Computed values

formula & space group & system & theory & remark & net magnetic moment μ [Bohr magnetons per atom] & measured \\
\hline
Heusler Co2MnGa & Fm-3m, No. 225 & ε_biax = -1% in the (111) plane & DFT-PBEsol & - & 1.0 & unstrained Co2MnGa (cubic Heusler, Fm-3m): saturation moment per atom = 1 μB \\
MnCo5Al6 & Cmmm & - & DFT-r2SCAN & - & 0.5 & - \\
tetragonal Mn3GeC & I4/mcm, No. 140 & - & DFT-r2SCAN & - & 0.2 & - \\
rhombohedral H4MnBi3NS6 & R3, No. 146 & - & DFT-PBEsol & - & 0.3 & - \\
cubic AgTe3 & Im-3m, No. 229 & - & r²SCAN+rVV10 & - & 0.0 & - \\
monoclinic MnSnSe4 & C2/m, No. 12 & two-dimensional structure, 2-layer slab & rVV10 & - & 0.5 & - \\
monoclinic SrRhCu & C2/m, No. 12 & - & DFT-r2SCAN & - & 0.0 & - \\
tetragonal LaTiRh & P4/nmm, No. 129 & - & DFT-r2SCAN & - & 0.0 & - \\
monoclinic Fe3Pt7 & C2/m, No. 12 & - & DFT-r2SCAN & - & 1.2 & - \\
monoclinic Sb4O2TeSeS2 & Cm, No. 8 & - & HSE06+D3 & - & 0.0 & - \\
pilsenite (Bi4Te3) & R-3m & - & r²SCAN+D4 & - & 0.0 & - \\
NiPt4Zn3 & I4/mmm & - & DFT-r2SCAN & - & 0.0 & - \\
cubic Th3Co3Sn4 & I-43d, No. 220 & - & DFT-r2SCAN & the magnetic order is undecided & 0.0 & - \\
monoclinic GdCoPbSi2 & C2, No. 5 & - & DFT-r2SCAN & - & 1.4 & - \\
orthorhombic lithium tungstate & Pnma, No. 62 & - & DFT-r2SCAN & - & 0.0 & - \\
triclinic CsTlFe2Br8 & P-1, No. 2 & - & r²SCAN+U+rVV10 & - & 0.0 & - \\